compound  functional  result
VRh₃ (100) grown on t-ZrO₂ (001)  r²SCAN+rVV10  minimum interfacial distance 1.84 Å; interfacial dipole 0.23 eV
P4/nmm NaMgAs(101) on Fd-3m Si(100), fit 2  r²SCAN+rVV10  minimum interfacial distance 2.47 Å; interfacial dipole -2.13 eV
Pm-3m NdHg(100) on I4/mmm CaO2(001)  r²SCAN+rVV10  minimum interfacial distance 2.21 Å; interfacial dipole 0.82 eV
PtSe₂ (0001) grown on PbS (111)  r²SCAN+rVV10  minimum interfacial distance 3.26 Å; interfacial dipole 0.92 eV
TiAl₃ (112) grown on t-ZrO₂ (100)  r²SCAN+rVV10  minimum interfacial distance 1.95 Å; interfacial dipole 1.59 eV
TaB₂ (101̄2) grown on KHgF₃ (110)  r²SCAN+rVV10  minimum interfacial distance 1.95 Å; interfacial dipole -0.447 eV
Ta₂Ni (110) grown on CaAgP (101̄0)  r²SCAN+rVV10  minimum interfacial distance 2.58 Å; interfacial dipole 0.67 eV
Pm-3m FeRh(110) on F-43m TiNiSn(110)  r²SCAN+rVV10  minimum interfacial distance 2.47 Å; interfacial dipole 0.70 eV
P63mc InN(11-20) on Ima2 Sr2In2O5(100)  r²SCAN+rVV10  minimum interfacial distance 2.01 Å; interfacial dipole -0.13 eV
Pt₆Si₅ (001) grown on BaBiO₃ (001)  r²SCAN+rVV10  minimum interfacial distance 1.59 Å; interfacial dipole 1.43 eV
MgB₂ (0001) grown on triclinic HfZrO₄ (001) [baddeleyite (001)]  r²SCAN+rVV10  minimum interfacial distance 1.48 Å; interfacial dipole 1.25 eV
Co₂FeAl (110) grown on Bi₂S₃ (100)  r²SCAN+rVV10  minimum interfacial distance 2.18 Å